Formula & Symmetry & Method & per-atom electron population of the occupied Ba(5p) states & Centre of gravity of the occupied Ba 5p states with respect to the Fermi energy [eV] & per-atom electron population of the occupied Cu(3d) states & Centre of gravity of the occupied Cu 3d states with respect to the Fermi energy [eV] & per-atom electron population of the occupied In(5s) states & Centre of gravity of the occupied In 5s states with respect to the Fermi energy [eV] \\
\hline
Ba$_{2}$CuIn$_{4}$Ga$_{3}$ & #115 & r²SCAN & 5.9 & -13.78 & 9.8 & -2.70 & 1.1 & -5.66 \\